DFT results

ZrCuSn (Pnma) was studied in PET-OMAD-S (machine-learned potential), where its unit cell volume equals 217.9 Å³ and its number of formula units Z equals 4.
hcp Al (P63/mmc) was studied in EAM (force field), where its unit cell volume (2 atoms) equals 33.97 Å³ and its volume per atom equals 16.98 Å³.
Within MACE-MPA-0 (machine-learned potential), RuAg2CuO4 (P2/m) is found to have a unit cell volume of 104.7 Å³ and a number of formula units Z of 1.
LaCuPdIn (R3m) was studied in PET-OMat-S (machine-learned potential), where its unit cell volume (hexagonal axes, 12 atoms) equals 266.2 Å³.
Within r2SCAN+U, CaLa2MnO6 (R-3) is found to have a unit cell volume (hexagonal axes) of 391.2 Å³, a number of formula units Z of 3 and a volume per atom of 13.04 Å³.
NaTl2MoF6 (Fm-3m) was studied in r2SCAN+U, where its unit cell volume equals 639.2 Å³, its number of atoms in the cell equals 40 and its volume per atom equals 15.98 Å³.
ScRu2Si2 (I4/mmm) was studied in r²SCAN, where its unit cell volume (10 atoms) equals 156.7 Å³ and its volume per atom equals 15.67 Å³.
Ag2BaGeS4 (I-42m) was studied in r²SCAN, where its unit cell volume (Z = 2) equals 379.4 Å³ and its volume per atom equals 23.71 Å³.